{"formula": "Ag7Te3S", "sg": "R3m", "xc": "r2SCAN+rVV10, with independent particles", "film's extinction coefficient k at 365 nm": 1.47, "film's refractive index n at 365 nm": 3.15}
{"formula": "monoclinic MnTl2Cl4", "sg": "P2_1/m, No. 11", "xc": "r2SCAN+rVV10 with the gap of HSE06, with independent particles", "film's extinction coefficient k at 365 nm": 0.00, "film's refractive index n at 365 nm": 2.07}
{"formula": "tetragonal Pd3MgY2", "sg": "P4/mmm, No. 123", "xc": "r2SCAN, with independent particles", "film's extinction coefficient k at 365 nm": 1.74, "film's refractive index n at 365 nm": 1.93}